We ran DFT-r2SCAN on orthorhombic InSc3N4 [Pmmm] and found that its unit cell volume is 188.6 Å³ and its number of formula units Z is 2.
We ran DFT-PBE on tetragonal FeLi2Te2 [P-4m2] (remark: not the ground state) and found that its unit cell volume is 129.0 Å³ and its number of atoms in the cell is 5.
We ran DFT-PBEsol on trigonal GaInAg2O4 [P312] and found that its unit cell volume is 317.6 Å³ and its number of formula units Z is 3.
When hexagonal Cu6Ba2P3 [P-62m] is calculated with SevenNet-0 (machine-learned potential), the unit cell volume (Z = 1) is 222.0 Å³.
When orthorhombic Bi2Sr3O [Cmcm] is calculated with DFT-r2SCAN, the unit cell volume is 746.6 Å³, the number of formula units Z is 4 and the volume per atom is 31.11 Å³.
When rhombohedral In2Mg2Sr2Ba [R-3m] is calculated with PET-MAD-S 1.6 (machine-learned potential), the unit cell volume (hexagonal axes, 21 atoms) is 748.5 Å³.
When B1 yttrium nitride is calculated with MACE-MPA-0+D3(BJ) (machine-learned potential), the unit cell volume (Z = 4) is 116.1 Å³.
We ran PET-OMAD-S (machine-learned potential) on orthorhombic IrTiSi [Pnma] and found that its unit cell volume (12 atoms) is 171.3 Å³ and its volume per atom is 14.27 Å³.
We ran SCAN on GaAl [Pm-3m] and found that its unit cell volume is 33.69 Å³ and its number of formula units Z is 1.
We ran r²SCAN+rVV10 on rhombohedral VMn2S3 [R-3m] and found that its unit cell volume (hexagonal axes) is 297.9 Å³, its number of formula units Z is 3 and its volume per atom is 16.55 Å³.
We ran PET-OMat-S (machine-learned potential) on orthorhombic TiHfSi [Ima2] and found that its unit cell volume is 207.4 Å³ and its number of formula units Z is 4.
We ran DFT-PBEsol on hexagonal RuLa [P63/mmc] and found that its unit cell volume is 98.30 Å³ and its number of formula units Z is 2.
We ran DFT-PBEsol on orthorhombic Al2Ba3Si2 [Immm] and found that its unit cell volume is 422.9 Å³, its number of atoms in the cell is 14 and its volume per atom is 30.21 Å³.
When tetragonal NbSiAs [P4/nmm] is calculated with DFT-PBEsol, the unit cell volume (6 atoms) is 95.10 Å³.
We ran DFT-r2SCAN on cubic VNa6H8 [Fm-3m] and found that its unit cell volume is 809.4 Å³ and its number of formula units Z is 4.
When orthorhombic AuSr2C [Cmcm] is calculated with DFT-PBE, the unit cell volume is 412.0 Å³ and the number of atoms in the cell is 16.